First-principles data

Formula & Symmetry & Functional & Heat of formation [eV atom⁻¹] \\
\hline
rhombohedral ordered FrBr$_{0.375}$Cl$_{0.625}$ & R-3m, rhombohedral & r2SCAN+rVV10 & -2.11 \\
triclinic Cu$_{3}$Ge$_{5}$K$_{2}$O$_{14}$ & P-1, triclinic & r2SCAN+U & -1.69 \\
Sc3NiIr2 & P-3m1 & r2SCAN & -0.92 \\
rhombohedral C$_{4}$NV$_{4}$W & R-3m, rhombohedral & SevenNet-0 (machine-learned potential) & -0.48 \\